Simulation summary

intermetallic SrScIn (P4/nmm)
functional: PBEsol
volume of the unit cell (Z = 2): 186.3 Å³

α-CsCl (Pm-3m)
functional: PBE
volume of the unit cell: 74.42 Å³
number of atoms in the cell: 2

15R-SiC (R3m)
functional: GFN1-xTB (tight binding)
remark: doubtful: it relaxed to a cell whose proportions differ from the given one's by over 8%
volume of the unit cell (hexagonal axes, 30 atoms): 361.6 Å³
volume per atom: 12.05 Å³

Mg3Hf2Ta2S8 (magnesium hafnium tantalum sulfide) (Cm)
functional: r2SCAN
volume of the unit cell: 525.3 Å³
number of atoms in the cell: 30